First-principles data

According to r²SCAN, Li2Si2O5 [I222, No. 23] has a unit-cell volume of 395.6 Å³ and a number of formula units Z of 4.
According to r²SCAN, KBeAmF6 [P2_1/m, No. 11] has a unit cell volume (Z = 2) of 253.8 Å³ and a volume per atom of 14.10 Å³.
At the r²SCAN level, Zn5S3SeTe [R3m, No. 160] shows a unit-cell volume (hexagonal axes) of 657.1 Å³, a number of formula units Z of 3 and a volume per atom of 21.90 Å³.
At the r²SCAN level, Nd2Ti2O7 [I4/mmm, No. 139] shows a conventional cell volume of 293.3 Å³ and a number of atoms in the cell of 22.